Calculated properties

[SOGGA11] TaRu₂Ti (space group Fm3̄m, No. 225): unit cell volume = 246.9 Å³, number of formula units Z = 4
[GGA-PBEsol] BaMgAl₂Si (space group Imm2, No. 44): unit cell volume (Z = 2) = 229.7 Å³
[HSE06 hybrid DFT] Mn₃HgS₃Te (space group Pmm2, No. 25) (remark: not the ground state): unit cell volume = 205.5 Å³, number of atoms in the cell = 8, volume per atom = 25.69 Å³
[PBE+D3(BJ)] SnMoSe4 (space group P21/m): unit cell volume (12 atoms) = 270.0 Å³
[GGA-PBEsol] Sc₂IrAg (space group P4/mmm, No. 123): unit cell volume = 71.09 Å³, number of atoms in the cell = 4
[MACE-MPA-0 (machine-learned potential)] KNa₂LiO₂ (space group I4mm, No. 107): unit cell volume = 207.0 Å³, number of atoms in the cell = 12
[r2SCAN+rVV10] TlH₂PO₃ (space group P1, No. 1): unit cell volume = 95.55 Å³, number of formula units Z = 1, volume per atom = 13.65 Å³
[r2SCAN meta-GGA] CsLaS2 (space group R-3m): unit cell volume (hexagonal axes, Z = 3) = 394.9 Å³
[HSE06 hybrid DFT] beta-cristobalite AlPO₄ (space group F4̄3m, No. 216): unit cell volume (Z = 4) = 419.6 Å³, volume per atom = 17.48 Å³
[r2SCAN meta-GGA] chalcopyrite In₀.₅Ga₀.₅P: unit cell volume (16 atoms) = 365.3 Å³, volume per atom = 22.83 Å³
[r2SCAN meta-GGA] SrTiF6 (space group P42/mcm): unit cell volume = 224.0 Å³, number of formula units Z = 2
[GGA-PBEsol] LuAlH₆ (space group Fm3̄m, No. 225): unit cell volume = 421.4 Å³, number of formula units Z = 4, volume per atom = 13.17 Å³